DFT results

* orthorhombic SrCaZnAsP in Cmc2₁, orthorhombic: DFT-r2SCAN vibrational contribution to the entropy at 50 K 18.0 J/(mol K), vibrational contribution to the entropy at 100 K 58.5 J/(mol K), vibrational contribution to the entropy at 200 K 125.5 J/(mol K), vibrational contribution to the entropy at 298 K 171.5 J/(mol K), vibrational contribution to the entropy at 600 K 255.5 J/(mol K), vibrational contribution to the entropy at 1000 K 319.0 J/(mol K)
* cubic MnF₂ in Pa3̄, cubic: r²SCAN+U vibrational contribution to the entropy at 50 K 5.7 J/(mol K), vibrational contribution to the entropy at 100 K 21.0 J/(mol K), vibrational contribution to the entropy at 200 K 52.8 J/(mol K), vibrational contribution to the entropy at 298 K 77.7 J/(mol K), vibrational contribution to the entropy at 600 K 126.6 J/(mol K), vibrational contribution to the entropy at 1000 K 163.8 J/(mol K); vs experimental value: MnF2 (P42/mnm): standard entropy 22 cal/(mol K) (298 K)
* triclinic CoV₃O₈ in P1, triclinic: r²SCAN+U vibrational contribution to the entropy at 50 K 8 J/(mol K), vibrational contribution to the entropy at 100 K 42 J/(mol K), vibrational contribution to the entropy at 200 K 130 J/(mol K), vibrational contribution to the entropy at 298 K 208 J/(mol K), vibrational contribution to the entropy at 600 K 382 J/(mol K), vibrational contribution to the entropy at 1000 K 526 J/(mol K)
* NaMnVO4 in Pnma: r²SCAN+U vibrational contribution to the entropy at 50 K 11.9 J/(mol K), vibrational contribution to the entropy at 100 K 42.7 J/(mol K), vibrational contribution to the entropy at 200 K 105.0 J/(mol K), vibrational contribution to the entropy at 298 K 154.7 J/(mol K), vibrational contribution to the entropy at 600 K 259.0 J/(mol K), vibrational contribution to the entropy at 1000 K 343.7 J/(mol K)
* orthorhombic Al₂VO₅ in Cmcm, orthorhombic: r²SCAN+U vibrational contribution to the entropy at 50 K 4.0 J/(mol K), vibrational contribution to the entropy at 100 K 18.4 J/(mol K), vibrational contribution to the entropy at 200 K 63.2 J/(mol K), vibrational contribution to the entropy at 298 K 109.6 J/(mol K), vibrational contribution to the entropy at 600 K 221.6 J/(mol K), vibrational contribution to the entropy at 1000 K 316.0 J/(mol K)
* monoclinic Na₂VOF₄ in C2/c, monoclinic: r²SCAN+U vibrational contribution to the entropy at 50 K 14.4 J/(mol K), vibrational contribution to the entropy at 100 K 52.8 J/(mol K), vibrational contribution to the entropy at 200 K 131.2 J/(mol K), vibrational contribution to the entropy at 298 K 193.6 J/(mol K), vibrational contribution to the entropy at 600 K 318.4 J/(mol K), vibrational contribution to the entropy at 1000 K 416.8 J/(mol K)
* monoclinic AgHfO(PO₄) in C2/c, monoclinic: DFT-r2SCAN vibrational contribution to the entropy at 50 K 26.4 J/(mol K), vibrational contribution to the entropy at 100 K 63.2 J/(mol K), vibrational contribution to the entropy at 200 K 128.0 J/(mol K), vibrational contribution to the entropy at 298 K 180.0 J/(mol K), vibrational contribution to the entropy at 600 K 292.8 J/(mol K), vibrational contribution to the entropy at 1000 K 387.2 J/(mol K)
* orthorhombic CaCl2 in Pnnm: r²SCAN+rVV10 vibrational contribution to the entropy at 50 K 14.1 J/(mol K), vibrational contribution to the entropy at 100 K 39.3 J/(mol K), vibrational contribution to the entropy at 200 K 79.8 J/(mol K), vibrational contribution to the entropy at 298 K 107.1 J/(mol K), vibrational contribution to the entropy at 600 K 157.8 J/(mol K), vibrational contribution to the entropy at 1000 K 195.6 J/(mol K); vs experimental value: standard entropy 104.6 J/(mol K)
* cubic Lu₂CdS₄ in Fd3̄m, cubic: DFT-r2SCAN vibrational contribution to the entropy at 50 K 30.8 J/(mol K), vibrational contribution to the entropy at 100 K 83.3 J/(mol K), vibrational contribution to the entropy at 200 K 171.5 J/(mol K), vibrational contribution to the entropy at 298 K 233.8 J/(mol K), vibrational contribution to the entropy at 600 K 350.7 J/(mol K), vibrational contribution to the entropy at 1000 K 438.9 J/(mol K)
* hexagonal BaMg₂ in P6₃/mmc, hexagonal: DFT-r2SCAN vibrational contribution to the entropy at 50 K 20.1 J/(mol K), vibrational contribution to the entropy at 100 K 51.9 J/(mol K), vibrational contribution to the entropy at 200 K 96.3 J/(mol K), vibrational contribution to the entropy at 298 K 124.8 J/(mol K), vibrational contribution to the entropy at 600 K 176.1 J/(mol K), vibrational contribution to the entropy at 1000 K 214.2 J/(mol K)
* tetragonal KSi in I4₁/acd, tetragonal: DFT-r2SCAN vibrational contribution to the entropy at 50 K 10.4 J/(mol K), vibrational contribution to the entropy at 100 K 28.8 J/(mol K), vibrational contribution to the entropy at 200 K 55.4 J/(mol K), vibrational contribution to the entropy at 298 K 73.4 J/(mol K), vibrational contribution to the entropy at 600 K 106.8 J/(mol K), vibrational contribution to the entropy at 1000 K 132.0 J/(mol K)
* orthorhombic Ca₂MnFeO₅ in Pnma, orthorhombic: r²SCAN+U vibrational contribution to the entropy at 50 K 8.1 J/(mol K), vibrational contribution to the entropy at 100 K 39.6 J/(mol K), vibrational contribution to the entropy at 200 K 114.3 J/(mol K), vibrational contribution to the entropy at 298 K 179.1 J/(mol K), vibrational contribution to the entropy at 600 K 316.8 J/(mol K), vibrational contribution to the entropy at 1000 K 426.6 J/(mol K)
* trigonal BaRuIrO₆ in P312, trigonal: DFT-r2SCAN vibrational contribution to the entropy at 50 K 21.6 J/(mol K), vibrational contribution to the entropy at 100 K 59.4 J/(mol K), vibrational contribution to the entropy at 200 K 131.4 J/(mol K), vibrational contribution to the entropy at 298 K 192.6 J/(mol K), vibrational contribution to the entropy at 600 K 327.6 J/(mol K), vibrational contribution to the entropy at 1000 K 437.4 J/(mol K)
* tetragonal RbI₂ in I4/mmm, tetragonal: r²SCAN+rVV10 vibrational contribution to the entropy at 50 K 53.1 J/(mol K), vibrational contribution to the entropy at 100 K 97.2 J/(mol K), vibrational contribution to the entropy at 200 K 147.0 J/(mol K), vibrational contribution to the entropy at 298 K 176.4 J/(mol K), vibrational contribution to the entropy at 600 K 228.6 J/(mol K), vibrational contribution to the entropy at 1000 K 266.7 J/(mol K)
* trigonal SrCa₂O₃ in P3̄m1, trigonal: DFT-r2SCAN vibrational contribution to the entropy at 50 K 4.8 J/(mol K), vibrational contribution to the entropy at 100 K 28.2 J/(mol K), vibrational contribution to the entropy at 200 K 87.0 J/(mol K), vibrational contribution to the entropy at 298 K 135.0 J/(mol K), vibrational contribution to the entropy at 600 K 231.0 J/(mol K), vibrational contribution to the entropy at 1000 K 306.0 J/(mol K)
* orthorhombic KCuZrS₃ in Cmcm, orthorhombic: DFT-r2SCAN vibrational contribution to the entropy at 50 K 19.8 J/(mol K), vibrational contribution to the entropy at 100 K 63.0 J/(mol K), vibrational contribution to the entropy at 200 K 138.0 J/(mol K), vibrational contribution to the entropy at 298 K 191.4 J/(mol K), vibrational contribution to the entropy at 600 K 291.0 J/(mol K), vibrational contribution to the entropy at 1000 K 366.6 J/(mol K)
* delafossite AgFeO2 in R-3m: r²SCAN+U vibrational contribution to the entropy at 50 K 8.8 J/(mol K), vibrational contribution to the entropy at 100 K 27.2 J/(mol K), vibrational contribution to the entropy at 200 K 63.2 J/(mol K), vibrational contribution to the entropy at 298 K 92.8 J/(mol K), vibrational contribution to the entropy at 600 K 154.8 J/(mol K), vibrational contribution to the entropy at 1000 K 204.0 J/(mol K)
* trigonal Ba₃Fe₂WO₉ in P3̄m1, trigonal: r²SCAN+U vibrational contribution to the entropy at 50 K 24 J/(mol K), vibrational contribution to the entropy at 100 K 93 J/(mol K), vibrational contribution to the entropy at 200 K 231 J/(mol K), vibrational contribution to the entropy at 298 K 344 J/(mol K), vibrational contribution to the entropy at 600 K 576 J/(mol K), vibrational contribution to the entropy at 1000 K 760 J/(mol K)
* cubic Zn₄P₆N₁₂Se in I4̄3m, cubic: DFT-r2SCAN vibrational contribution to the entropy at 50 K 14 J/(mol K), vibrational contribution to the entropy at 100 K 69 J/(mol K), vibrational contribution to the entropy at 200 K 198 J/(mol K), vibrational contribution to the entropy at 298 K 315 J/(mol K), vibrational contribution to the entropy at 600 K 610 J/(mol K), vibrational contribution to the entropy at 1000 K 872 J/(mol K)
* orthorhombic K₂AgP in Cmcm, orthorhombic: r²SCAN+rVV10 vibrational contribution to the entropy at 50 K 24.4 J/(mol K), vibrational contribution to the entropy at 100 K 65.6 J/(mol K), vibrational contribution to the entropy at 200 K 123.6 J/(mol K), vibrational contribution to the entropy at 298 K 160.8 J/(mol K), vibrational contribution to the entropy at 600 K 229.2 J/(mol K), vibrational contribution to the entropy at 1000 K 279.6 J/(mol K)
* monoclinic BaY₂Ge₃O₁₀ in P2₁/m, monoclinic: DFT-r2SCAN vibrational contribution to the entropy at 50 K 29 J/(mol K), vibrational contribution to the entropy at 100 K 96 J/(mol K), vibrational contribution to the entropy at 200 K 229 J/(mol K), vibrational contribution to the entropy at 298 K 338 J/(mol K), vibrational contribution to the entropy at 600 K 574 J/(mol K), vibrational contribution to the entropy at 1000 K 768 J/(mol K)
* hexagonal Ho₆RhBi₂ in P6̄2m, hexagonal: r²SCAN+rVV10 vibrational contribution to the entropy at 50 K 86.4 J/(mol K), vibrational contribution to the entropy at 100 K 203.4 J/(mol K), vibrational contribution to the entropy at 200 K 347.4 J/(mol K), vibrational contribution to the entropy at 298 K 434.7 J/(mol K), vibrational contribution to the entropy at 600 K 590.4 J/(mol K), vibrational contribution to the entropy at 1000 K 704.7 J/(mol K)
* monoclinic NaN₃ in C2/m, monoclinic: DFT-r2SCAN vibrational contribution to the entropy at 50 K 7.6 J/(mol K), vibrational contribution to the entropy at 100 K 28.0 J/(mol K), vibrational contribution to the entropy at 200 K 64.4 J/(mol K), vibrational contribution to the entropy at 298 K 91.2 J/(mol K), vibrational contribution to the entropy at 600 K 145.6 J/(mol K), vibrational contribution to the entropy at 1000 K 190.4 J/(mol K); vs experimental value: NaN3 (R-3m): standard entropy 96.86 J/(mol K) (298 K)
* monoclinic Ca₂BiInO₆ in P2₁/c, monoclinic: DFT-r2SCAN vibrational contribution to the entropy at 50 K 14 J/(mol K), vibrational contribution to the entropy at 100 K 57 J/(mol K), vibrational contribution to the entropy at 200 K 147 J/(mol K), vibrational contribution to the entropy at 298 K 221 J/(mol K), vibrational contribution to the entropy at 600 K 377 J/(mol K), vibrational contribution to the entropy at 1000 K 500 J/(mol K)
* orthorhombic ScNiGe in Pnma, orthorhombic: DFT-r2SCAN vibrational contribution to the entropy at 50 K 6.0 J/(mol K), vibrational contribution to the entropy at 100 K 25.8 J/(mol K), vibrational contribution to the entropy at 200 K 63.9 J/(mol K), vibrational contribution to the entropy at 298 K 90.9 J/(mol K), vibrational contribution to the entropy at 600 K 141.3 J/(mol K), vibrational contribution to the entropy at 1000 K 179.1 J/(mol K)
* tetragonal BaY₂PdO₅ in P4/mbm, tetragonal: DFT-r2SCAN vibrational contribution to the entropy at 50 K 15.3 J/(mol K), vibrational contribution to the entropy at 100 K 60.3 J/(mol K), vibrational contribution to the entropy at 200 K 149.4 J/(mol K), vibrational contribution to the entropy at 298 K 218.7 J/(mol K), vibrational contribution to the entropy at 600 K 359.1 J/(mol K), vibrational contribution to the entropy at 1000 K 470.7 J/(mol K)
* La2YSbO7 in Imma: DFT-r2SCAN vibrational contribution to the entropy at 50 K 19 J/(mol K), vibrational contribution to the entropy at 100 K 65 J/(mol K), vibrational contribution to the entropy at 200 K 162 J/(mol K), vibrational contribution to the entropy at 298 K 242 J/(mol K), vibrational contribution to the entropy at 600 K 411 J/(mol K), vibrational contribution to the entropy at 1000 K 547 J/(mol K)
* cubic TiMnRhGe in F4̄3m, cubic: DFT-r2SCAN vibrational contribution to the entropy at 50 K 4.0 J/(mol K), vibrational contribution to the entropy at 100 K 24.0 J/(mol K), vibrational contribution to the entropy at 200 K 70.0 J/(mol K), vibrational contribution to the entropy at 298 K 104.4 J/(mol K), vibrational contribution to the entropy at 600 K 170.8 J/(mol K), vibrational contribution to the entropy at 1000 K 220.8 J/(mol K)
* tetragonal Co₂O(PO₄) in I4₁/amd, tetragonal: r²SCAN+U vibrational contribution to the entropy at 50 K 6.4 J/(mol K), vibrational contribution to the entropy at 100 K 30.4 J/(mol K), vibrational contribution to the entropy at 200 K 88.0 J/(mol K), vibrational contribution to the entropy at 298 K 138.4 J/(mol K), vibrational contribution to the entropy at 600 K 251.2 J/(mol K), vibrational contribution to the entropy at 1000 K 345.6 J/(mol K)
* orthorhombic BaBiO(BO₃) in Pnma, orthorhombic: DFT-r2SCAN vibrational contribution to the entropy at 50 K 21.0 J/(mol K), vibrational contribution to the entropy at 100 K 58.1 J/(mol K), vibrational contribution to the entropy at 200 K 120.4 J/(mol K), vibrational contribution to the entropy at 298 K 168.0 J/(mol K), vibrational contribution to the entropy at 600 K 267.4 J/(mol K), vibrational contribution to the entropy at 1000 K 350.0 J/(mol K)
* η-carbide W₃Mn₃C: DFT-r2SCAN vibrational contribution to the entropy at 50 K 14.0 J/(mol K), vibrational contribution to the entropy at 100 K 56.7 J/(mol K), vibrational contribution to the entropy at 200 K 135.1 J/(mol K), vibrational contribution to the entropy at 298 K 191.8 J/(mol K), vibrational contribution to the entropy at 600 K 303.8 J/(mol K), vibrational contribution to the entropy at 1000 K 390.6 J/(mol K)
* rhombohedral Co₃In₂S₂ in R3̄m, rhombohedral: DFT-r2SCAN vibrational contribution to the entropy at 50 K 22.4 J/(mol K), vibrational contribution to the entropy at 100 K 70.0 J/(mol K), vibrational contribution to the entropy at 200 K 153.3 J/(mol K), vibrational contribution to the entropy at 298 K 213.5 J/(mol K), vibrational contribution to the entropy at 600 K 329.0 J/(mol K), vibrational contribution to the entropy at 1000 K 416.5 J/(mol K)